At the r2SCAN level, Ti8CN2 in C2/m shows an elastic stiffness constant C11 of 266 GPa, an elastic stiffness constant C12 of 102 GPa, an elastic stiffness constant C13 of 116 GPa, an elastic stiffness constant C22 of 291 GPa, an elastic stiffness constant C23 of 81.9 GPa and an elastic stiffness constant C33 of 300 GPa. According to PBEsol, Mg2Ir4InGe3 in P-4m2 (remark: doubtful) has an average DOS within approximately ±0.2 eV of the Fermi level of 0.311 states/eV per atom. At the r2SCAN+rVV10 level, RbKPdCl₄ in Pmmm, no. 47 shows an effective mass of holes in the a direction of 1.4 m0 and a m*h,b of 18 m0. According to r2SCAN, CaNb₆Sn₆ in P6/mmm, no. 191 has an absorption cross section per particle volume (C_abs/V) for a small sphere immersed in water, 400 to 700 nm of 14 μm²/μm³ and an absorption cross section per particle volume (C_abs/V) for a small sphere immersed in water, 700 to 1350 nm of 5.2 μm²/μm³.